* ZrCrB8 [Pmmm, No. 47]: r2SCAN volume of the unit cell 94.20 Å³, number of atoms in the cell 10, volume per atom 9.420 Å³